crystal, space group, functional, remark, magnetocrystalline anisotropy (positive for an easy axis) [meV/atom], magnetocrystalline anisotropy per volume (positive for an easy axis) [MJ/m³]
tetragonal Sc₂IrCo, "P4/mmm, no. 123", N12, doubtful, -0.040, -0.418